Calculated properties

| formula | symmetry | theory | result |
|---|---|---|---|
| NbCu<sub>2</sub>Al | P6<sub>3</sub>/mmc, no. 194 | r2SCAN | unit-cell volume (Z = 2) 113.5 Å³ |
| Pd<sub>4</sub>Se<sub>3</sub>S<sub>5</sub> | P3m1, no. 156 | r2SCAN+D3(BJ) | unit cell volume 218.4 Å³; number of atoms in the cell 12 |
| BaHgO<sub>2</sub> | R-3m, no. 166 | r2SCAN+rVV10 | unit cell volume (hexagonal axes, 12 atoms) 280.6 Å³ |
| UB<sub>2</sub>N | R-3m, no. 166 | r2SCAN | conventional cell volume (hexagonal axes, Z = 9) 396.4 Å³ |
| AlIn<sub>3</sub>NP<sub>2</sub>As | Pm, no. 6 | LDA | unit-cell volume (8 atoms) 168.5 Å³; volume per atom 21.06 Å³ |
| Sc<sub>2</sub>GaN<sub>3</sub> | P2/m, no. 10 | LDA | cell volume V 124.5 Å³; number of formula units Z 2 |
| NiCr<sub>2</sub>SiO<sub>6</sub> | P-1, no. 2 | PBEsol | unit cell volume 195.2 Å³; number of formula units Z 2 |
| Cs4CuMnF8 | I4/mcm | PBE+U | unit cell volume 1159 Å³; number of atoms in the cell 56 |
| CdO | P4<sub>2</sub>/mnm, no. 136 | r2SCAN+D4 | volume of the unit cell (Z = 4) 136.2 Å³; volume per atom 17.02 Å³ |
| Cu3As2 | R32 | r2SCAN+rVV10 | volume of the conventional unit cell (hexagonal axes) 239.2 Å³; number of atoms in the cell 15 |
| Cu5Pb | C2/m | PBEsol | unit cell volume (12 atoms) 164.5 Å³; volume per atom 13.71 Å³ |
| Co4ZrNbGe4 | Cmmm | r2SCAN | unit-cell volume 280.4 Å³; number of atoms in the cell 20 |